## Ge2MoO6 [P4_2/mnm]
r2SCAN+U results
unit cell volume (18 atoms): 180.9 Å³

## tellurium [Pm-3m]
rSCAN results
unit cell volume (1 atom): 32.31 Å³

## CsGaSe2 [C2/c]
r2SCAN meta-GGA results
unit cell volume: 559.8 Å³
number of formula units Z: 4
volume per atom: 34.99 Å³

## ZrTi2V6 [C2/m]
PET-OMat-S (machine-learned potential) results
unit cell volume: 275.8 Å³
number of formula units Z: 2
volume per atom: 15.32 Å³

## Cs5Am2S4AtCl8 [Immm]
r2SCAN+rVV10 results
unit cell volume: 1358 Å³
number of atoms in the cell: 40

## La3Au3Sb4 [I-43d]
r2SCAN+rVV10 results
unit cell volume (Z = 4): 1048 Å³

## CsCu2PtCl8 [R-3]
r2SCAN+U+rVV10 results
unit cell volume (hexagonal axes): 882.4 Å³
number of formula units Z: 3
volume per atom: 24.51 Å³

## Ge4Si [C2/m]
r2SCAN meta-GGA results
unit cell volume: 444.1 Å³
number of atoms in the cell: 20